Calculations on Ni3C14Te6 in P-3 with r2SCAN+rVV10 yield a net moment of 0.00 μB/formula unit. Calculations on NaTlFe2O6 in P21 with r2SCAN+U yield a net moment of 0.00 μB/formula unit. With WC, we obtain for O3-NaTiS2 in R-3m a net moment of 0.50 μB/formula unit. With r2SCAN+rVV10, we obtain for Se3 Te1 W2 in P-6m2 a net moment of 0.00 μB/formula unit. With r2SCAN, we obtain for Sr4Zn in Cmcm a net moment of 0.00 μB/formula unit. Calculations on Ag2 Ge1 Hf1 O5 in P41 with r2SCAN yield a net moment of 0.00 μB/formula unit. Calculations on Sb2O3 in Cmc21 with PBE yield a net moment of 0.00 μB/formula unit. Calculations on LiMn3Fe2S6 in C2 with r2SCAN yield a net moment of 6.0 μB/formula unit. Calculations on Ho1 In1 Rh1 in P-62m with r2SCAN (remark: 4f moments left out) yield a net moment of 0.00 μB/formula unit. With r2SCAN, we obtain for Cs1 Li1 O4 S1 in P63 a net moment of 0.00 μB/formula unit. Calculations on Al8 F48 Na1 Rb2 Sc7 in R-3m with r2SCAN yield a net moment of 0.00 μB/formula unit. With r2SCAN+rVV10, we obtain for HgIn2Se4 in I-42m a net moment of 0.00 μB/formula unit. With r2SCAN, we obtain for Ce2 H2 Pb1 in I4/mmm a net moment of 0.00 μB/formula unit. Calculations on Ag1 Co4 Ir1 in P4/mmm with WC (remark: another spin order may be lower) yield a net moment of 6.46 μB/formula unit. Calculations on I1 N1 Zr1 in R-3m with r2SCAN+rVV10 yield a net moment of 0.00 μB/formula unit. Calculations on V5MnNi4 in P4/mmm with PBEsol (remark: doubtful; another spin order may be lower) yield a net moment of 1.0 μB/formula unit. With r2SCAN, we obtain for Al4 Co5 Ti3 in Pmm2 (remark: another spin order may be lower) a net moment of 2.29 μB/formula unit. Calculations on Ce4 Ga16 Ni3 in P4/mmm with r2SCAN yield a net moment of 0.00 μB/formula unit. With r2SCANh, we obtain for Ga2 Se1 Si1 in I-42d a net moment of 0.00 μB/formula unit. With HSE06, we obtain for CoPt2Cu in Pmmm a net moment of 2.71 μB/formula unit. Calculations on FePd in Pmma with mBEEF yield a net moment of 3.48 μB/formula unit. With r2SCAN+rVV10, we obtain for Cl1 Fe2 Sb1 Se4 in C2/c a net moment of 0.00 μB/formula unit. Calculations on Ca3 K1 Nb4 O12 in Im-3 with r2SCAN yield a net moment of 0.00 μB/formula unit. Calculations on Bi3 Cd2 Mn1 S6 in C2/m with AM05 (remark: not the ground state) yield a net moment of 2.91 μB/formula unit. Calculations on Cs3 O4 P1 in R3 with r2SCAN yield a net moment of 0.00 μB/formula unit. With PBEsol, we obtain for PbFe2S4 in I4/m a net moment of 0.00 μB/formula unit. With r2SCAN, we obtain for Ba3 Pb5 S8 in R3m a net moment of 0.00 μB/formula unit. Calculations on As3 Ba1 Li2 Mn2 in Cmc21 with r2SCAN yield a net moment of 9.00 μB/formula unit. Calculations on Bi1 Cl1 O2 Sr1 in Cmcm with r2SCAN+rVV10 yield a net moment of 0.00 μB/formula unit. Calculations on O4 Sr1 Y2 in Fd-3m with r2SCAN yield a net moment of 0.00 μB/formula unit. Calculations on α-Cu(H2PO2)2 with r2SCAN+rVV10 (remark: the magnetic order is undecided) yield a net moment of 1.00 μB/formula unit. With r2SCAN0, we obtain for cubic BaF2 in Fm-3m a net moment of 0.00 μB/formula unit.